Calculated properties

BiCO3 (#166) | HSE | theoretical electronic band gap: 2.4 eV
Ba3Cu2Se2F4 (#139), (101) face | r²SCAN | surface formation energy: 0.5 J/m2
TmHBrCl (P63mc) | r2SCAN+rVV10 | hole eff. mass (ab plane): 1.9 m₀ | mh* along c: 1.0 m₀
intermetallic Pr2Ni2In (#127) | r²SCAN | mean atoms-in-molecules (AIM) charge on Pr: 1.30 e | mean atoms-in-molecules (AIM) charge on Ni: -0.97 e | mean atoms-in-molecules (AIM) charge on In: -0.67 e
Bi2NiPdO6 (P21/c) | r2SCAN+U shifted to the HSE06 gap | theoretical E_onset − Eg: 0.12 eV | energy at which direct absorption first reaches 10 per micrometre: 2.29 eV | direct-transition absorption coefficient α(589 nm): 4.5 per μm | photovoltaic efficiency limit of a 0.5 μm film from direct optical transitions: 23.5 %
intermetallic V2Pt9Ag (#123) | r2SCAN with spin–orbit coupling | magnetocrystalline anisotropy energy per unit volume: 2.85 MJ/m³ | magnetocrystalline anisotropy energy: 1.6 meV per magnetic atom
intermetallic Zr5Fe4Ag (#123) | r²SCAN | mean atoms-in-molecules (AIM) charge on Zr: 1.23 e | mean atoms-in-molecules (AIM) charge on Fe: -1.26 e | mean atoms-in-molecules (AIM) charge on Ag: -1.07 e
sodium calcium antimonide (NaCaSb) (#62) | the relaxation of a second structure type (r2SCAN) | theoretical Eg^KS(half-Heusler) − Eg^KS(initial phase): 0.42 eV | volume change on transformation to the half-Heusler structure: 14.3 %
NbMoSi4 (P4/mmm) | r²SCAN | electron-phonon resistivity at 300 K: 18 uOhm cm
NbW2Se4S2 (#160) | HSE | max. abs. magnetic moment per Nb atom (within atomic spheres): 0.42 Bohr magnetons
tetragonal SrHCl(001)/hexagonal Na3P(0001) interface | r2SCAN+rVV10 | separation work: 0.285 J/m2 | shortest nearest-neighbour distance across the interface: 2.67 Å | dipole potential step across the interface: 0.471 eV
antiperovskite Ti3AlC | r²SCAN | small-sphere absorption in water over the 400–700 nm range: 10 μm²/μm³ | small-sphere absorption in water over the 700–1350 nm range: 4.9 μm²/μm³
monoclinic HfO2, Sc-N pair (Sc_Hf–N_O) | r²SCAN | metastable (0/+) level relative to the valence band maximum: 1.47 eV | metastable (-/0) level relative to the valence band maximum: 1.22 eV | metastable (2-/-) level relative to the valence band maximum: 1.30 eV
monoclinic Ga2O3, F-C pair (F_O–C_O) | r²SCAN (remark: C_O–F_O(+6) may not be converged; C_O(+5) may not be converged) | binding energy (positive if bound) for (C_O-F_O)^6+ formed from C_O^5+ + F_O^+: -1.23 eV
α-CaF2(111)/rhombohedral CdCl2(0001) heterojunction | r2SCAN+rVV10 with HSE06 band edges | VBM of CaF2 relative to CdCl2: -0.669 eV | CBM of CaF2 relative to CdCl2: 3.96 eV
IrAl4Ge (I41/amd) | PBEsol with spin–orbit coupling | unscreened plasma frequency: 4.5 eV | root-mean-square Fermi velocity: 0.73 ×10⁶ m/s | total DOS at the Fermi level (both spins): 0.26 per eV per atom | electron–phonon coupling constant λ: 0.33 | electron–phonon transport coupling constant λtr: 0.33 | phonon energy at 50% of the integrated transport EPC strength λtr: 19 meV
aluminum chromium telluride (AlCr4Te8) (#216) | r2SCAN+rVV10 | volume magnetization μ0M: 0.37 T | Fermi-level spin polarization: 65 %
Mo3Ni in contact with ZrO2 | r²SCAN (remark: a learned potential made the glass) | Φm,vac (separated metal slab): 4.136 eV | unrelaxed work of separation: 2.767 J/m2
europium tantalum oxide (EuTa2O6) (#62) | r²SCAN | electron mass parallel to the b-axis: 0.97 m₀ | electron effective mass along [100]: 3.2 m₀ | effective electron mass in the c direction: 13 m₀
CuMnTeO6 (#7) | r2SCAN+U | site magnetic moment (max.): 2.67 Bohr magnetons | volume magnetization μ0M: 0.25 T | E(lowest non-FM order) − E(FM): -3 meV per magnetic atom
Na6H4IBr (C2/m) | GGA-PBEsol (remark: doubtful) | harmonic mean of the directional hole effective masses: 0.635 m₀
intermetallic SrAg8Zn4 (#139) | r²SCAN | NN Zn–Zn separation: 2.62 Å | Ag–Zn nearest-neighbor distance: 2.70 Å | NN Ag–Ag separation: 2.82 Å | Sr–Ag nearest-neighbor distance: 3.29 Å
gurimite (Ba3V2O8), under uniaxial strain of -1% in the [1-100] direction | HSE | theoretical electronic band gap: 5.3 eV [expt.: unstrained Ba3V2O8 (rhombohedral, R-3m): optical gap 4.0 eV (fundamental absorption boundary, optical absorption)]
intermetallic Au2SnIn (#225) | PET-OMat-S (machine-learned potential) | enthalpy of formation: -0.1 eV atom⁻¹